CaRhO (P42/mmc)
functional: TM
electronic density of states near the Fermi level (within about 0.4 eV): 0.670 states/eV per atom

Sc4GeS2 (P21/m), Al substituting for Ge, 1 in 4
functional: HSEsol
electronic density of states near the Fermi level (within about 0.4 eV): 0.456 states/eV per atom

orthorhombic Ni4ZrHf2Ge2Si2 (Immm)
functional: HSE06
electronic density of states near the Fermi level (within about 0.4 eV): 0.253 states/eV per atom

orthorhombic Au3AgCa4P4 (Imm2)
functional: HSE06
electronic density of states near the Fermi level (within about 0.4 eV): 0.052 states/eV per atom
energy of mixing ΔE_mix (reference states: CaAuP and CaAgP, both in space group P63/mmc): 2.692 meV per atom

monoclinic RuMnP4 (P2/m)
functional: v2-sregTM
electronic density of states near the Fermi level (within about 0.4 eV): 0.288 states/eV per atom
spin polarization near the Fermi level: -83.39 %
maximum site-projected spin moment: 1.097 μ_B

trigonal Zn7Ag2 (P-31m)
functional: LDA
electronic density of states near the Fermi level (within about 0.4 eV): 0.282 states/eV per atom

trigonal Zr2NbCr3N6 (P3m1)
functional: TASK
electronic density of states near the Fermi level (within about 0.4 eV): 0.276 states/eV per atom
spin polarization near the Fermi level: 3.68 %
maximum site-projected spin moment: 2.978 μ_B

hexagonal GaAuZr (P63/mmc)
functional: PBEsol
electronic density of states near the Fermi level (within about 0.4 eV): 0.641 states/eV per atom
Voigt–Reuss–Hill shear modulus: 62.80 GPa
Young's modulus E in the Hill approximation: 164.0 GPa
elastic tensor component C11: 272.6 GPa
elastic tensor component C12: 105.8 GPa
elastic tensor component C13: 100.2 GPa

cubic Ag3AsSe4 (P-43m), Ag_As^{×}, 32-atom supercell
functional: PBEsol
electronic density of states near the Fermi level (within about 0.4 eV): 0.537 states/eV per atom

monoclinic Ga3Ag3Ca (P21/m)
functional: HSE12s
electronic density of states near the Fermi level (within about 0.4 eV): 0.320 states/eV per atom

tetragonal Rh8Fe2ScZrMg4 (I4/mmm)
functional: r2SCAN
electronic density of states near the Fermi level (within about 0.4 eV): 0.364 states/eV per atom
spin polarization near the Fermi level: -1.81 %
maximum site-projected spin moment: 3.409 μ_B

tetragonal ordered SrCuAl0.5Ga0.5N (P4mm), superlattice, 1/1 stacking
functional: r2SCAN
electronic density of states near the Fermi level (within about 0.4 eV): 0.296 states/eV per atom